Computed values

formula  space group  method  remark  result
Co₃NCl₂I  Pm, No. 6  rVV10  doubtful  unit cell volume 131.3 Å³; number of atoms in the cell 7; volume per atom 18.75 Å³
Pd₃H₄  R-3m, No. 166  r²SCAN+rVV10  -  unit cell volume (hexagonal axes, Z = 3) 179.6 Å³
Pb₂SSe  P3m1, No. 156  DFT (PBEsol)  -  unit cell volume 133.0 Å³; number of formula units Z 1
Cd4Zn4Se7Te  P3m1  MACE-MPA-0+D3(BJ) (machine-learned potential)  -  unit cell volume (16 atoms) 422.6 Å³; volume per atom 26.41 Å³
MgCdB₂O₅  Pc, No. 7  r²SCANh  -  unit cell volume (Z = 2) 184.5 Å³
Tl₃FeI₅  Pma2, No. 28  r²SCAN+U+rVV10  -  unit cell volume (36 atoms) 1331 Å³
TiCr₅Ga₂  P-4m2, No. 115  OFR2  -  unit cell volume (Z = 1) 97.56 Å³
ScAlN₂  P-4m2, No. 115  DFT (PBEsol)  -  unit cell volume 49.22 Å³; number of formula units Z 1
TiNb₂AlC₃  R3m, No. 160  DFT (PBEsol)  -  unit cell volume (hexagonal axes, Z = 3) 245.0 Å³
WC-type vanadium(III) nitride  -  r2SCAN meta-GGA  -  unit cell volume (Z = 1) 16.98 Å³; volume per atom 8.490 Å³
C11b tungsten silicide  -  DFT (PBE)  -  unit cell volume 81.73 Å³; number of formula units Z 2; volume per atom 13.62 Å³
Zn₃MoO₆  P6₃/mcm, No. 193  r2SCAN meta-GGA  -  unit cell volume 247.6 Å³; number of formula units Z 2